First-principles data

Within r2SCAN's bands fitted to HSE06's (with spin-orbit coupling), chalcopyrite AgGaTe2 (temperature: 600, bands: hse06, carriers: holes, doping: 19) is found to have a HSE06+SOC band gap of the bands used of 1.06 eV.
Within r2SCAN's bands fitted to HSE06's (with spin-orbit coupling), TiRuTe in F-43m (temperature: 300, bands: hse06, carriers: holes, doping: 19) is found to have a HSE06+SOC band gap of the bands used of 1.60 eV.
Within r2SCAN's bands fitted to HSE06's (with spin-orbit coupling), Sr2PBr in R-3m is found to have a HSE06+SOC band gap of the bands used of 2.20 eV.
Within r2SCAN's bands fitted to HSE06's (with spin-orbit coupling), Te5S in C2 (temperature: 900, bands: hse06, carriers: electrons, doping: 19) is found to have a HSE06+SOC band gap of the bands used of 1.22 eV.